CoNb2S4 (space group Pnnm, No. 58) by DFT (r2SCAN) -> ⟨V_Bader⟩(Co) 10.2 Å³, ⟨V_Bader⟩(Nb) 13.2 Å³, ⟨V_Bader⟩(S) 20.1 Å³
BCo4Ho (space group P6/mmm, No. 191) by DFT (r2SCAN) -> ⟨V_Bader⟩(Ho) 14.6 Å³, ⟨V_Bader⟩(Co) 12.5 Å³, ⟨V_Bader⟩(B) 8.2 Å³
Ag2ZnAl (space group P4/mmm) by DFT (r2SCAN) -> ⟨V_Bader⟩(Ag) 19.7 Å³, ⟨V_Bader⟩(Zn) 13.1 Å³, ⟨V_Bader⟩(Al) 10.4 Å³
Ti2PdSn (space group I4/mmm) by DFT (r2SCAN) -> ⟨V_Bader⟩(Ti) 12.1 Å³, ⟨V_Bader⟩(Pd) 22.1 Å³, ⟨V_Bader⟩(Sn) 22.7 Å³